Calculated properties

With DFT (PBEsol), we obtain for LaZrAl<sub>8</sub> (space group C2/m, monoclinic) a unit cell volume of 387.6 Å³, a number of formula units Z of 2 and a volume per atom of 19.38 Å³.
With PET-OMat-S (machine-learned potential), we obtain for ZrPtGe (space group F-43m) a unit cell volume of 238.9 Å³, a number of formula units Z of 4 and a volume per atom of 19.91 Å³.
Calculations on SnPtS<sub>2</sub>SeTe (space group Cm, monoclinic) with rVV10 yield a unit cell volume (12 atoms) of 287.8 Å³.
With DFT (PBE), we obtain for B12H10O24Zn (space group P21/c) a unit cell volume (Z = 2) of 877.0 Å³.